DFT results

r2SCAN+rVV10 gives monoclinic C16H12Cu2HgI4N2S (C2/c, No. 15) a formation energy relative to the convex hull of 214 meV per atom, an atomization energy per atom of 4.73 eV/atom, a theoretical density of 3.31 g/cm3 and a ΔH_f (incl. SOC) of -0.020 eV/atom.
r2SCAN predicts that Mg2C (Fm-3m) (+1.5% biaxial strain in the (110) plane) (remark: without LO-TO splitting) has a top zone-centre optical mode of 417 cm-1.
r2SCAN gives La2RhSi2 (C2/m) a d_NN(Rh–Si) of 2.36 angstrom and a d_NN(La–Si) of 2.98 angstrom.
vdW-DF2 predicts that cubic magnesium germanide ((111) in-plane biaxial strain of +2%) has an energy relative to the unstrained structure of 5.467 meV per atom and an avg. in-plane stress (+ = tension) of 1.876 GPa.
r2SCAN with HSE06 band edges predicts that an Al vacancy defect in hexagonal Al3BC3 (P6_3cm, No. 185) (6c site (0.35, 0, 0.89), most favorable growth conditions for this defect) (remark: further charges may be stable) has a formation energy in the +3 charge state with the Fermi level at the valence band maximum of 3.75 eV, a formation energy in the +2 charge state with the Fermi level at the valence band maximum of 4.54 eV, a formation energy in the +1 charge state with the Fermi level at the valence band maximum of 6.00 eV, a formation energy in the -1 charge state with the Fermi level at the valence band maximum of 6.46 eV, a formation energy in the -2 charge state with the Fermi level at the valence band maximum of 7.60 eV and a formation energy in the -3 charge state with the Fermi level at the valence band maximum of 9.19 eV.
r2SCAN+rVV10 predicts that monoclinic Sr2LaSe3 (C2/m, No. 12) has an occupation n_5d per La atom of 2.1, an occupation n_4f per La atom of 0.2, a centre of gravity of the occupied La 4f states with respect to the Fermi energy of -3.14 eV, an occupation n_4p per Se atom of 5.0 and a centre of gravity of the occupied Se 4p states with respect to the Fermi energy of -4.23 eV.
mBEEF predicts that tetragonal Ta5Fe (P4/mmm, No. 123) ((100)-plane biaxial strain: +2.4%, cell clamped out of plane) has a magnetic moment of 0.10 μB per atom.
Boltzmann equation in r2SCAN predicts that orthorhombic CsErCdTe3 (Cmcm, No. 63) (temperature: 300) has a direction-averaged lattice contribution to the thermal conductivity at 300 K from Boltzmann transport theory at the r2SCAN level of 0.82 W m-1 K-1, a minimum principal component of κ_ph(300 K) from the BTE at the r²SCAN level of 0.32 W m-1 K-1, a lattice thermal conductivity anisotropy ratio κ_max/κ_min at 300 K (BTE, r2SCAN) of 4.05, a mean phonon Γ/ω at 300 K (r2SCAN BTE) of 2.44 % and a coherence fraction κ_C/(κ_P + κ_C) at 300 K from r2SCAN BTE calculations of 8.30 %.
r2SCAN gives hexagonal CaPd3Al2 (P6/mmm, No. 191) an occupation n_4d per Pd atom of 9.4, a centre of gravity of the occupied Pd 4d states with respect to the Fermi energy of -3.60 eV, an occupation n_3p per Al atom of 2.3 and a centre of gravity of the occupied Al 3p states with respect to the Fermi energy of -3.27 eV.
r2SCAN+U gives trigonal cobalt pyroarsenate (P-31m, No. 162) (remark: the crystal is unstable) an energy cost of O2 loss of 2.18 eV per molecule.
r2SCAN gives hexagonal Cr4SiN3 (P6_3/mmc, No. 194) (in the unit cell of Cr4AlN3) a magnetic moment of 1.30 μB per atom.
r2SCAN+rVV10 predicts that triclinic Cs2Hg3Sn2S8 (P-1, No. 2) has a ΔE_f of -0.67 eV/atom.